crystal	system	method	frequency of the lowest Γ-point optical mode (negative values denote imaginary frequencies) [cm^-1]	average lattice thermal conductivity at 300 K [W/(m K)]	average κL at 300 K (isotopically pure) [W/(m K)]
sinoite (Si2N2O)	at 6 GPa	GGA-PBEsol	203.1	79.12	80.26